We ran HSE06 with spin–orbit coupling on holes in SrZrO3 (SZO) (space group Cmcm, orthorhombic) and found that its S at carrier concentration 1e+18 cm⁻³ and T = 600 K is 785 uV/K, its S at carrier concentration 1e+19 cm⁻³ and T = 600 K is 587 uV/K, its S at carrier concentration 1e+20 cm⁻³ and T = 600 K is 390 uV/K and its S at carrier concentration 1e+21 cm⁻³ and T = 600 K is 207 uV/K.
When K vacancy in KGeO(PO4) (space group Pna21) (site 4a at 0.11 0.19 0) is calculated with r2SCAN with HSE06 band edges (remark: further charges may be stable), the 300 K emission peak width (FWHM) for capture of a CBM electron by the 0 charge state is 0.79 eV.
We ran r2SCAN and r2SCAN+rVV10 on BaGeTe2 (space group C2/c) and found that its electronic dielectric constant is 8.09, its ε_0 − ε_∞ is 18.1, its index of refraction (n) is 2.84, its n_max − n_min is 0.683, its sub-bandgap reflectance is 0.230 and its electronic polarizability is 25.5 Å³ per formula unit.
We ran r2SCAN+U+rVV10 shifted to the HSE06 gap on Fr3NaMn2Cl8 (space group P-3m1, trigonal) and found that its long-wavelength refractive index is 1.66, its electronic dielectric constant is 2.76, its n(589 nm) is 1.68, its long-wavelength birefringence is 0.028, its birefringence at a wavelength of 589 nm is 0.030 and its constringence is 44.
We ran r2SCAN meta-GGA on CsSnF3 (cesium tin fluoride) (space group Pnma, orthorhombic) and found that its average on-site harmonic force constant for cesium is 34 N/m, its average on-site harmonic force constant for tin is 205 N/m and its average on-site harmonic force constant for fluorine is 73 N/m.
When Sr2GaWO6 (space group P21/c, monoclinic) is calculated with r2SCAN+U, the site-averaged W spin moment (incl. induced contributions) is 1 μB.
When N on O's site in SbP5O14 (space group Pnma) (site 8d at 0.12 0.5 0.68) is calculated with r2SCAN with HSE06 band edges (remark: further charges may be stable), the zero-phonon line energy E_ZPL for capture of an electron by the defect with charge 0 is 5.15 eV, the Franck–Condon relaxation energy on electron trapping by the 0 charge state is 1.54 eV, the ⟨ħω⟩ (e⁻ capture, initial q = 0) is 87 meV, the lower limit on the Huang–Rhys factor for electron capture by a center of charge 0 is 17.7, the classical electron capture barrier for charge state 0 is 2.12 eV and the PL band maximum ħω_max for radiative capture of a CBM electron in charge state 0 is 3.61 eV.
We ran r2SCAN+rVV10 on BaAu6Bi2 (space group Immm, orthorhombic) and found that its avg. Bader vol. (Ba) is 25.3 Å3, its avg. Bader vol. (Au) is 24.5 Å3 and its avg. Bader vol. (Bi) is 24.2 Å3.